Simulation summary

crystal; symmetry; theory; elastic constant (C11) [GPa]; elastic constant (C12) [GPa]; elastic constant (C13) [GPa]; elastic constant (C33) [GPa]; elastic constant (C44) [GPa]; elastic constant (C66) [GPa]
ordered CuIn1.5Ga0.5; #115; DFT (r2SCAN); 120; 50.0; 51.9; 113; 32.8; 30.6